tetragonal Rh5Ga4Ge (#123) by r²SCAN -> average Bader charge of Rh -0.61 e, average Bader charge of Ga 0.66 e, average Bader charge of Ge 0.42 e
Bi6AsO12 (R-3) by r²SCAN -> average Bader charge of Bi 1.99 e, average Bader charge of As 2.81 e, average Bader charge of O -1.23 e
triclinic CuGa2Se3S (#1) by r²SCAN -> average Bader charge of Cu 0.53 e, average Bader charge of Ga 1.11 e, average Bader charge of Se -0.64 e, average Bader charge of S -0.84 e
V6W5Mn (Immm) by r²SCAN -> average Bader charge of V 0.72 e, average Bader charge of W -0.81 e, average Bader charge of Mn -0.32 e
rhombohedral NaLi3(NO3)4 (#155) by r²SCAN -> average Bader charge of Na 0.91 e, average Bader charge of Li 0.92 e, average Bader charge of N 0.92 e, average Bader charge of O -0.61 e
orthorhombic Au8Zn2Al3 (#65) by r²SCAN -> average Bader charge of Au -0.90 e, average Bader charge of Zn 0.58 e, average Bader charge of Al 2.01 e
Cs4Fe2S5 (P-1) by r²SCAN+rVV10 -> average Bader charge of Cs 0.80 e, average Bader charge of Fe 1.15 e, average Bader charge of S -1.10 e
tetragonal Li2Mg3Pt2Ga (#115) by r²SCAN -> average Bader charge of Li 0.84 e, average Bader charge of Mg 1.52 e, average Bader charge of Pt -3.12 e, average Bader charge of Ga 0.00 e
triclinic C12H14N2OS (#2) by r²SCAN+rVV10 -> average Bader charge of C 0.22 e, average Bader charge of H 0.08 e, average Bader charge of O -1.24 e, average Bader charge of N -1.33 e, average Bader charge of S 0.12 e
SrNi(CN)4·5H2O (C2/m) by r²SCAN+rVV10 -> average Bader charge of Sr 1.71 e, average Bader charge of Ni 0.77 e, average Bader charge of C 0.85 e, average Bader charge of O -1.24 e, average Bader charge of N -1.46 e, average Bader charge of H 0.62 e
Ta7Mo (C2/m) by r²SCAN -> average Bader charge of Ta 0.09 e, average Bader charge of Mo -0.65 e
TiMoCr4 (F-43m) by r²SCAN -> average Bader charge of Ti 1.37 e, average Bader charge of Mo -0.16 e, average Bader charge of Cr -0.30 e
triclinic LiNpSn2Cl8 (#2) by r²SCAN+U -> average Bader charge of Li 0.93 e, average Bader charge of Np 2.13 e, average Bader charge of Sn 1.36 e, average Bader charge of Cl -0.72 e
RbCr2F12 (P1) by r²SCAN+U+rVV10 -> average Bader charge of Rb 0.94 e, average Bader charge of Cr 2.54 e, average Bader charge of F -0.50 e
orthorhombic RbMgInF6 (#74) by r²SCAN -> average Bader charge of Rb 0.94 e, average Bader charge of Mg 1.79 e, average Bader charge of In 2.20 e, average Bader charge of F -0.82 e
orthorhombic Sc6Ru2Bi (#71) by r²SCAN -> average Bader charge of Sc 1.23 e, average Bader charge of Ru -2.73 e, average Bader charge of Bi -1.93 e
tetragonal Ta2Nb2Ru (#139) by r²SCAN -> average Bader charge of Ta 0.53 e, average Bader charge of Nb 0.11 e, average Bader charge of Ru -1.28 e
orthorhombic Ca3ZnP (#62) by r²SCAN+rVV10 -> average Bader charge of Ca 1.34 e, average Bader charge of Zn -1.85 e, average Bader charge of P -2.16 e
monoclinic Fe4OF7 (#9) by r²SCAN+U -> average Bader charge of Fe 1.70 e, average Bader charge of O -1.20 e, average Bader charge of F -0.80 e
Fe3Pd13 (Amm2) by r²SCAN -> average Bader charge of Fe 0.84 e, average Bader charge of Pd -0.19 e
orthorhombic HgH2SeBr2 (#36) by r²SCAN+rVV10 -> average Bader charge of Hg 0.67 e, average Bader charge of H 0.02 e, average Bader charge of Se 0.23 e, average Bader charge of Br -0.47 e
triclinic LaP5O14 (#1) by r²SCAN -> average Bader charge of La 2.43 e, average Bader charge of P 3.88 e, average Bader charge of O -1.56 e
Rb3PaF8 (I4/mmm) by r²SCAN -> average Bader charge of Rb 0.92 e, average Bader charge of Pa 3.29 e, average Bader charge of F -0.76 e
monoclinic Co3PdSe8 (#12) by r²SCAN+rVV10 -> average Bader charge of Co 0.54 e, average Bader charge of Pd 0.25 e, average Bader charge of Se -0.23 e
tetragonal Ba2Cr3As2O2 (#139) by r²SCAN -> average Bader charge of Ba 1.41 e, average Bader charge of Cr 0.95 e, average Bader charge of As -1.43 e, average Bader charge of O -1.40 e
triclinic CsMnSn3O8 (#1) by r²SCAN+U -> average Bader charge of Cs 0.87 e, average Bader charge of Mn 1.85 e, average Bader charge of Sn 2.55 e, average Bader charge of O -1.30 e
orthorhombic BaRh3GeB (#63) by r²SCAN -> average Bader charge of Ba 1.21 e, average Bader charge of Rh -0.48 e, average Bader charge of Ge 0.10 e, average Bader charge of B 0.14 e
CaFe2Ga (Pmma) by r²SCAN -> average Bader charge of Ca 1.34 e, average Bader charge of Fe -0.25 e, average Bader charge of Ga -0.84 e
rhombohedral LaCo2Cu (#166) by r²SCAN -> average Bader charge of La 1.33 e, average Bader charge of Co -0.43 e, average Bader charge of Cu -0.47 e
monoclinic CaGeP2 (#15) by r²SCAN -> average Bader charge of Ca 1.48 e, average Bader charge of Ge 0.72 e, average Bader charge of P -1.10 e
tetragonal SrAu9Al2 (#141) by r²SCAN -> average Bader charge of Sr 1.52 e, average Bader charge of Au -0.58 e, average Bader charge of Al 1.86 e
orthorhombic In2WO6 (#58) by r²SCAN -> average Bader charge of In 2.05 e, average Bader charge of W 3.18 e, average Bader charge of O -1.21 e